DFT results

Calculations on Rb2ZnCdAs2 (P-4m2) with PET-OMat-S (machine-learned potential) yield a GH of 11.57 GPa, an aggregate Young's modulus Y (VRH) of 29.18 GPa, a stiffness matrix element C11 of 48.00 GPa, a stiffness matrix element C12 of 15.14 GPa, a stiffness matrix element C13 of 11.86 GPa and a stiffness matrix element C33 of 22.84 GPa. Calculations on tetragonal MnGaSi (I4/mmm, tetragonal) (biaxially strained by +2% in the (001) plane) with SevenNet-0 (machine-learned potential) yield a wavenumber of the lowest-lying optical phonon at the Brillouin zone centre (negative if imaginary) of 60.74 1/cm.